HfNi2Zn3 [P6/mmm], (21-30) surface, no spin | r2SCAN | specific surface energy: 1.74 J m⁻²
NOF (nitrosyl fluoride) [Pnma], (011) face | r²SCAN+rVV10 | specific surface energy: 0.16 J m⁻²
KTlBaZn2Si2Te8 [P222], (100) face | r2SCAN | specific surface energy: 0.22 J m⁻²
X2 phase YSO, (20-1) face | r2SCAN | specific surface energy: 1.10 J m⁻²
ThCr2Si2C [P4/mmm], (101) face | r2SCAN | specific surface energy: 1.83 J m⁻²
BaIr2Sn2 [I4/mmm], (101) surface, 12.5 Å film | HSE06 (remark: doubtful: it includes the strain energy of another functional's geometry) | specific surface energy: 1.02 J m⁻²
LiHfCu4 [F-43m], (111) face | r2SCAN | specific surface energy: 1.57 J m⁻²
La2O2(SO4) (lanthanum oxysulfate) [C2/c], (310) face | r²SCAN+rVV10 | specific surface energy: 0.84 J m⁻²
LaY2Ge4 [Immm], (001) face | r2SCAN | specific surface energy: 0.86 J m⁻²
CaGaGeH [P3m1], (01-11) surface | r²SCAN+rVV10 (remark: may be polar) | specific surface energy: 1.13 J m⁻²
spinel ZnSc2Se4, (311) face | r2SCAN | specific surface energy: 0.62 J m⁻²
Nb5V4O12 [Pmn21], (100) surface | r²SCAN+U | specific surface energy: 2.06 J m⁻²
NaAlSnP2 [R3m], (0001) surface | r²SCAN+rVV10 (remark: may be polar) | specific surface energy: 0.57 J m⁻²
olivine-type beryllium aluminum oxide, (100) face | r²SCAN+U | specific surface energy: 2.20 J m⁻²
Pd2CuSn [P4/mmm], (101) face | r2SCAN | specific surface energy: 1.24 J m⁻²
NiCuAl4 [P4/mmm], (201) face, spin polarisation off | r2SCAN | specific surface energy: 1.59 J m⁻²
Sc3NbBe4Si4 [P-3m1], (0001) face | r2SCAN | specific surface energy: 2.03 J m⁻²
PtAu4Ag [Cmc21], (010) surface, 14.8 Å film | EAM (force field) (remark: doubtful: the cells may differ in a second way, such as a distortion that only some of them made, so their differences needn't come from the stated change) | specific surface energy: 1.07 J m⁻²
GdRuO4 [Pca2_1], (112) face | r2SCAN (remark: may be polar) | specific surface energy: 1.24 J m⁻²
Fe8Sn [I4/mmm], (101) face, slab thickness = 12.9 Å | PBEsol | specific surface energy: 3.01 J m⁻²
Nd2Ni2In [I41/amd], (001) surface, no spin | r2SCAN | specific surface energy: 1.09 J m⁻²
Ca3Mg5Si8O24 [P1], (010) face | r2SCAN | specific surface energy: 1.08 J m⁻²
antipovite (Cu5O2(PO4)2), (111) face | r²SCAN+U | specific surface energy: 0.64 J m⁻²
Sm8Sb3O8 [C2/m], (20-5) surface | r2SCAN | specific surface energy: 0.82 J m⁻²